{"compound": "orthorhombic NiV₂O₅", "space_group": "Cmcm", "method": "r2SCAN+U", "magnetic moment [μB/formula unit]": 0.00}
{"compound": "orthorhombic Ti₂Sn₃O₁₀", "space_group": "Cmm2", "method": "HSE06 hybrid DFT", "magnetic moment per formula unit [μB]": 0.00}
{"compound": "tetragonal CaMn₂Si₂", "space_group": "I4/mmm", "method": "r2SCAN meta-GGA", "total spin moment [μB per formula unit]": 0.00}
{"compound": "trigonal WHfMoO₆", "space_group": "P312", "method": "DFT-LDA", "net magnetisation [μB per formula unit]": 0.00}
{"compound": "tetragonal Cr₄MnFe₂", "space_group": "I4/mmm", "method": "r2SCAN meta-GGA", "net magnetisation [μB per formula unit]": 0.00}
{"compound": "tetragonal Th₂CdZnAs₂N₂", "space_group": "P4/nmm", "method": "r2SCAN+rVV10", "magnetic moment [μB per formula unit]": 0.00}
{"compound": "orthorhombic Co₃Fe₂Ni", "space_group": "Pmm2", "method": "GGA-PBEsol", "remark": "another spin order may be lower", "total magnetic moment [μB per formula unit]": 10.43}
{"compound": "cubic Y₂AuIn", "space_group": "Fm-3m", "method": "r2SCAN meta-GGA", "net magnetic moment [μB/formula unit]": 0.00}
{"compound": "orthorhombic Mn₂CoPt₂Pd₃", "space_group": "Amm2", "method": "mBEEF", "remark": "another spin order may be lower", "net magnetic moment [μB per formula unit]": 11.56}
{"compound": "tetragonal AgCu₇P₈N₁₆", "space_group": "I-4", "method": "GGA-PBEsol", "total magnetic moment per formula unit [μB]": 0.00}
{"compound": "trigonal PbB₂O₃F₂", "space_group": "P31m", "method": "r2SCAN meta-GGA", "total magnetic moment per formula unit [μB]": 0.00}
{"compound": "orthorhombic YGaS₃", "space_group": "Cmcm", "method": "r2SCAN+rVV10", "total magnetic moment per formula unit [μB]": 0.00}
{"compound": "orthorhombic Lu₃PtAu₂Sn₃", "space_group": "Imm2", "method": "GGA-PBEsol", "magnetic moment [μB per formula unit]": 0.00}
{"compound": "tetragonal CuMg₂InTe₄", "space_group": "I-42m", "method": "r2SCAN meta-GGA", "total spin moment per formula unit [μB]": 0.00}
{"compound": "orthorhombic Y₂VO₅", "space_group": "Pnma", "method": "HSE06 hybrid DFT", "net magnetic moment [μB per formula unit]": 0.00}
{"compound": "tetragonal TiNi₆Si", "space_group": "P4/mmm", "method": "r2SCAN meta-GGA", "net magnetisation [μB per formula unit]": 0.00}
{"compound": "monoclinic K₄HfTe₃Cl₂", "space_group": "C2/m", "method": "r2SCAN+rVV10", "magnetic moment [μB/formula unit]": 0.00}
{"compound": "WMoSe4", "space_group": "Pmma", "method": "r2SCAN+D4", "magnetic moment [μB/formula unit]": 0.00}
{"compound": "tetragonal Ca₄FeO₅", "space_group": "I4/m", "method": "HSE06 hybrid DFT", "remark": "another spin order may be lower", "magnetic moment [μB per formula unit]": 4.0}
{"compound": "TiNbRu2", "space_group": "Fm-3m", "method": "GGA-PBEsol", "total magnetic moment [μB/formula unit]": 0.00}
{"compound": "rhombohedral Sc₂Se₂S", "space_group": "R-3m", "method": "r2SCAN+rVV10", "total spin moment per formula unit [μB]": 0.00}
{"compound": "orthorhombic MnRhNiAl", "space_group": "Pmmm", "method": "GGA-PBEsol", "remark": "another spin order may be lower", "magnetic moment [μB/formula unit]": 4.39}
{"compound": "trigonal TiMo₂CN₂", "space_group": "P3m1", "method": "GGA-PBEsol", "total magnetic moment per formula unit [μB]": 0.25}
{"compound": "orthorhombic RuO(NO₃)₂", "space_group": "Cmcm", "method": "r2SCAN+rVV10", "magnetic moment [μB/formula unit]": 0.00}